Computed values

With r²SCAN+rVV10, we obtain for CuLaBaTe3 in P21/m, No. 11 a heat capacity at constant volume (50 K) of 85.2 J/(mol K), a heat capacity at constant volume (100 K) of 127.2 J/(mol K), a heat capacity at constant volume (200 K) of 143.4 J/(mol K), a heat capacity at constant volume (298 K) of 147.0 J/(mol K), a heat capacity at constant volume (600 K) of 148.8 J/(mol K) and a heat capacity at constant volume (1000 K) of 149.4 J/(mol K).
Calculations on CuPbP2O7 in P21/c, No. 14 with r²SCAN yield a heat capacity at constant volume (50 K) of 42 J/(mol K), a heat capacity at constant volume (100 K) of 87 J/(mol K), a heat capacity at constant volume (200 K) of 147 J/(mol K), a heat capacity at constant volume (298 K) of 185 J/(mol K), a heat capacity at constant volume (600 K) of 239 J/(mol K) and a heat capacity at constant volume (1000 K) of 260 J/(mol K).
With r²SCAN, we obtain for IrBa3NaO6 in R-3c, No. 167 a heat capacity at constant volume (50 K) of 55 J/(mol K), a heat capacity at constant volume (100 K) of 122 J/(mol K), a heat capacity at constant volume (200 K) of 200 J/(mol K), a heat capacity at constant volume (298 K) of 234 J/(mol K), a heat capacity at constant volume (600 K) of 263 J/(mol K) and a heat capacity at constant volume (1000 K) of 271 J/(mol K).
Calculations on V5KSe8 in Cm, No. 8 with r²SCAN yield a heat capacity at constant volume (50 K) of 104 J/(mol K), a heat capacity at constant volume (100 K) of 225 J/(mol K), a heat capacity at constant volume (200 K) of 308 J/(mol K), a heat capacity at constant volume (298 K) of 329 J/(mol K), a heat capacity at constant volume (600 K) of 344 J/(mol K) and a heat capacity at constant volume (1000 K) of 347 J/(mol K).
Calculations on HfTe3 (hafnium tritelluride) in P21/m, No. 11 with r²SCAN+rVV10 yield a heat capacity at constant volume (50 K) of 49.6 J/(mol K), a heat capacity at constant volume (100 K) of 80.8 J/(mol K), a heat capacity at constant volume (200 K) of 94.4 J/(mol K), a heat capacity at constant volume (298 K) of 97.2 J/(mol K), a heat capacity at constant volume (600 K) of 99.2 J/(mol K) and a heat capacity at constant volume (1000 K) of 99.6 J/(mol K).
With r²SCAN+rVV10, we obtain for 1T-silicon ditelluride (SiTe2) a heat capacity at constant volume (50 K) of 30.0 J/(mol K), a heat capacity at constant volume (100 K) of 52.2 J/(mol K), a heat capacity at constant volume (200 K) of 66.9 J/(mol K), a heat capacity at constant volume (298 K) of 71.1 J/(mol K), a heat capacity at constant volume (600 K) of 73.8 J/(mol K) and a heat capacity at constant volume (1000 K) of 74.4 J/(mol K).
Calculations on Ga3Ca3SbSi2O14 in P321, No. 150 with r²SCAN yield a heat capacity at constant volume (50 K) of 69 J/(mol K), a heat capacity at constant volume (100 K) of 175 J/(mol K), a heat capacity at constant volume (200 K) of 322 J/(mol K), a heat capacity at constant volume (298 K) of 409 J/(mol K), a heat capacity at constant volume (600 K) of 515 J/(mol K) and a heat capacity at constant volume (1000 K) of 552 J/(mol K).
With r²SCAN+U, we obtain for MoScMg2O6 in P1, No. 1 a heat capacity at constant volume (50 K) of 13 J/(mol K), a heat capacity at constant volume (100 K) of 59 J/(mol K), a heat capacity at constant volume (200 K) of 143 J/(mol K), a heat capacity at constant volume (298 K) of 187 J/(mol K), a heat capacity at constant volume (600 K) of 230 J/(mol K) and a heat capacity at constant volume (1000 K) of 242 J/(mol K).
Calculations on Ga5CoYb in P4/mmm, No. 123 with r²SCAN yield a heat capacity at constant volume (50 K) of 56.0 J/(mol K), a heat capacity at constant volume (100 K) of 119.0 J/(mol K), a heat capacity at constant volume (200 K) of 156.8 J/(mol K), a heat capacity at constant volume (298 K) of 165.9 J/(mol K), a heat capacity at constant volume (600 K) of 172.2 J/(mol K) and a heat capacity at constant volume (1000 K) of 173.6 J/(mol K).
With r²SCAN, we obtain for In2Sr2O5 in C2/m, No. 12 a heat capacity at constant volume (50 K) of 35.1 J/(mol K), a heat capacity at constant volume (100 K) of 93.6 J/(mol K), a heat capacity at constant volume (200 K) of 161.1 J/(mol K), a heat capacity at constant volume (298 K) of 189.9 J/(mol K), a heat capacity at constant volume (600 K) of 214.2 J/(mol K) and a heat capacity at constant volume (1000 K) of 220.5 J/(mol K).
With r²SCAN, we obtain for SnAg2BaF8 in P2/m, No. 10 a heat capacity at constant volume (50 K) of 90 J/(mol K), a heat capacity at constant volume (100 K) of 164 J/(mol K), a heat capacity at constant volume (200 K) of 236 J/(mol K), a heat capacity at constant volume (298 K) of 265 J/(mol K), a heat capacity at constant volume (600 K) of 289 J/(mol K) and a heat capacity at constant volume (1000 K) of 295 J/(mol K).
Calculations on PdZnF6 in R-3, No. 148 with r²SCAN yield a heat capacity at constant volume (50 K) of 28.8 J/(mol K), a heat capacity at constant volume (100 K) of 77.6 J/(mol K), a heat capacity at constant volume (200 K) of 136.0 J/(mol K), a heat capacity at constant volume (298 K) of 163.2 J/(mol K), a heat capacity at constant volume (600 K) of 188.8 J/(mol K) and a heat capacity at constant volume (1000 K) of 195.2 J/(mol K).
With r²SCAN+rVV10, we obtain for Ga3CuAs2Te2 in P-4m2, No. 115 a heat capacity at constant volume (50 K) of 65.6 J/(mol K), a heat capacity at constant volume (100 K) of 130.4 J/(mol K), a heat capacity at constant volume (200 K) of 176.8 J/(mol K), a heat capacity at constant volume (298 K) of 188.8 J/(mol K), a heat capacity at constant volume (600 K) of 196.8 J/(mol K) and a heat capacity at constant volume (1000 K) of 198.4 J/(mol K).
With r²SCAN+rVV10, we obtain for Ag2CuSbSe4 in I-42m a heat capacity at constant volume (50 K) of 92.8 J/(mol K), a heat capacity at constant volume (100 K) of 151.2 J/(mol K), a heat capacity at constant volume (200 K) of 184.8 J/(mol K), a heat capacity at constant volume (298 K) of 192.8 J/(mol K), a heat capacity at constant volume (600 K) of 197.6 J/(mol K) and a heat capacity at constant volume (1000 K) of 199.2 J/(mol K).
With r²SCAN+rVV10, we obtain for PtBaTe in P63/mmc, No. 194 a heat capacity at constant volume (50 K) of 44.4 J/(mol K), a heat capacity at constant volume (100 K) of 63.9 J/(mol K), a heat capacity at constant volume (200 K) of 71.7 J/(mol K), a heat capacity at constant volume (298 K) of 73.5 J/(mol K), a heat capacity at constant volume (600 K) of 74.4 J/(mol K) and a heat capacity at constant volume (1000 K) of 74.7 J/(mol K).
Calculations on Au3Tb3Sb4 in I-43d, No. 220 with r²SCAN yield a heat capacity at constant volume (50 K) of 131 J/(mol K), a heat capacity at constant volume (100 K) of 206 J/(mol K), a heat capacity at constant volume (200 K) of 237 J/(mol K), a heat capacity at constant volume (298 K) of 244 J/(mol K), a heat capacity at constant volume (600 K) of 248 J/(mol K) and a heat capacity at constant volume (1000 K) of 249 J/(mol K).
Calculations on AlGaCu2S4 in I-4, No. 82 with r²SCAN yield a heat capacity at constant volume (50 K) of 44.8 J/(mol K), a heat capacity at constant volume (100 K) of 96.0 J/(mol K), a heat capacity at constant volume (200 K) of 153.6 J/(mol K), a heat capacity at constant volume (298 K) of 176.0 J/(mol K), a heat capacity at constant volume (600 K) of 192.8 J/(mol K) and a heat capacity at constant volume (1000 K) of 196.8 J/(mol K).
Calculations on YLa2SbO7 in Imma, No. 74 with r²SCAN yield a heat capacity at constant volume (50 K) of 40 J/(mol K), a heat capacity at constant volume (100 K) of 100 J/(mol K), a heat capacity at constant volume (200 K) of 180 J/(mol K), a heat capacity at constant volume (298 K) of 220 J/(mol K), a heat capacity at constant volume (600 K) of 258 J/(mol K) and a heat capacity at constant volume (1000 K) of 268 J/(mol K).
With r²SCAN+rVV10, we obtain for In4SbAs3 in P-43m, No. 215 a heat capacity at constant volume (50 K) of 79.2 J/(mol K), a heat capacity at constant volume (100 K) of 140.8 J/(mol K), a heat capacity at constant volume (200 K) of 180.8 J/(mol K), a heat capacity at constant volume (298 K) of 190.4 J/(mol K), a heat capacity at constant volume (600 K) of 197.6 J/(mol K) and a heat capacity at constant volume (1000 K) of 198.4 J/(mol K).
With r²SCAN, we obtain for ZrCa6S8 in Fm-3m, No. 225 a heat capacity at constant volume (50 K) of 61 J/(mol K), a heat capacity at constant volume (100 K) of 195 J/(mol K), a heat capacity at constant volume (200 K) of 310 J/(mol K), a heat capacity at constant volume (298 K) of 344 J/(mol K), a heat capacity at constant volume (600 K) of 366 J/(mol K) and a heat capacity at constant volume (1000 K) of 370 J/(mol K).
With r²SCAN, we obtain for GaFeDy3S7 in P63, No. 173 a heat capacity at constant volume (50 K) of 78 J/(mol K), a heat capacity at constant volume (100 K) of 168 J/(mol K), a heat capacity at constant volume (200 K) of 248 J/(mol K), a heat capacity at constant volume (298 K) of 275 J/(mol K), a heat capacity at constant volume (600 K) of 293 J/(mol K) and a heat capacity at constant volume (1000 K) of 296 J/(mol K).
Calculations on Tm4Na5Si4O16F in I-4, No. 82 with r²SCAN yield a heat capacity at constant volume (50 K) of 90 J/(mol K), a heat capacity at constant volume (100 K) of 252 J/(mol K), a heat capacity at constant volume (200 K) of 447 J/(mol K), a heat capacity at constant volume (298 K) of 549 J/(mol K), a heat capacity at constant volume (600 K) of 678 J/(mol K) and a heat capacity at constant volume (1000 K) of 720 J/(mol K).
With r²SCAN+U, we obtain for MgNiW2O8 in P1 a heat capacity at constant volume (50 K) of 29 J/(mol K), a heat capacity at constant volume (100 K) of 83 J/(mol K), a heat capacity at constant volume (200 K) of 169 J/(mol K), a heat capacity at constant volume (298 K) of 217 J/(mol K), a heat capacity at constant volume (600 K) of 271 J/(mol K) and a heat capacity at constant volume (1000 K) of 288 J/(mol K).
With r²SCAN, we obtain for ZnCuYP2 in P3m1, No. 156 a heat capacity at constant volume (50 K) of 32.0 J/(mol K), a heat capacity at constant volume (100 K) of 71.0 J/(mol K), a heat capacity at constant volume (200 K) of 104.0 J/(mol K), a heat capacity at constant volume (298 K) of 114.5 J/(mol K), a heat capacity at constant volume (600 K) of 122.0 J/(mol K) and a heat capacity at constant volume (1000 K) of 123.5 J/(mol K).
Experimentally, Al2CaSiO6 (Ca-Al pyroxene, C2/c) has a heat capacity of 165.7 J/(mol K) (298 K). With r²SCAN, we obtain for Al2CaSiO6 in Cc, No. 9 a heat capacity at constant volume (50 K) of 10 J/(mol K), a heat capacity at constant volume (100 K) of 48 J/(mol K), a heat capacity at constant volume (200 K) of 120 J/(mol K), a heat capacity at constant volume (298 K) of 164 J/(mol K), a heat capacity at constant volume (600 K) of 219 J/(mol K) and a heat capacity at constant volume (1000 K) of 237 J/(mol K).
Calculations on YBiO4 in C2/c with r²SCAN yield a heat capacity at constant volume (50 K) of 19.8 J/(mol K), a heat capacity at constant volume (100 K) of 52.2 J/(mol K), a heat capacity at constant volume (200 K) of 96.6 J/(mol K), a heat capacity at constant volume (298 K) of 118.8 J/(mol K), a heat capacity at constant volume (600 K) of 140.4 J/(mol K) and a heat capacity at constant volume (1000 K) of 146.4 J/(mol K).
Calculations on Ba2YB2O6Cl in P21/m, No. 11 with r²SCAN yield a heat capacity at constant volume (50 K) of 58 J/(mol K), a heat capacity at constant volume (100 K) of 121 J/(mol K), a heat capacity at constant volume (200 K) of 182 J/(mol K), a heat capacity at constant volume (298 K) of 215 J/(mol K), a heat capacity at constant volume (600 K) of 264 J/(mol K) and a heat capacity at constant volume (1000 K) of 284 J/(mol K).
With r²SCAN, we obtain for Ca2OTe in P4/nmm, No. 129 a heat capacity at constant volume (50 K) of 26.4 J/(mol K), a heat capacity at constant volume (100 K) of 54.8 J/(mol K), a heat capacity at constant volume (200 K) of 81.2 J/(mol K), a heat capacity at constant volume (298 K) of 90.4 J/(mol K), a heat capacity at constant volume (600 K) of 97.2 J/(mol K) and a heat capacity at constant volume (1000 K) of 98.8 J/(mol K).
Calculations on Te2Se in R3m, No. 160 with r²SCAN+rVV10 yield a heat capacity at constant volume (50 K) of 41.7 J/(mol K), a heat capacity at constant volume (100 K) of 62.7 J/(mol K), a heat capacity at constant volume (200 K) of 71.4 J/(mol K), a heat capacity at constant volume (298 K) of 73.2 J/(mol K), a heat capacity at constant volume (600 K) of 74.4 J/(mol K) and a heat capacity at constant volume (1000 K) of 74.7 J/(mol K).
Calculations on MnBaSe2 in P21/c, No. 14 with r²SCAN+rVV10 yield a heat capacity at constant volume (50 K) of 44.4 J/(mol K), a heat capacity at constant volume (100 K) of 75.6 J/(mol K), a heat capacity at constant volume (200 K) of 92.4 J/(mol K), a heat capacity at constant volume (298 K) of 96.4 J/(mol K), a heat capacity at constant volume (600 K) of 98.8 J/(mol K) and a heat capacity at constant volume (1000 K) of 99.6 J/(mol K).
With r²SCAN+U, we obtain for Mn2(AsO4)(OH) in Pnnm a heat capacity at constant volume (50 K) of 28.8 J/(mol K), a heat capacity at constant volume (100 K) of 72.0 J/(mol K), a heat capacity at constant volume (200 K) of 128.7 J/(mol K), a heat capacity at constant volume (298 K) of 160.2 J/(mol K), a heat capacity at constant volume (600 K) of 197.1 J/(mol K) and a heat capacity at constant volume (1000 K) of 209.7 J/(mol K).
With r²SCAN, we obtain for V2HfCaO8 in I-4m2, No. 119 a heat capacity at constant volume (50 K) of 30 J/(mol K), a heat capacity at constant volume (100 K) of 94 J/(mol K), a heat capacity at constant volume (200 K) of 176 J/(mol K), a heat capacity at constant volume (298 K) of 220 J/(mol K), a heat capacity at constant volume (600 K) of 271 J/(mol K) and a heat capacity at constant volume (1000 K) of 288 J/(mol K).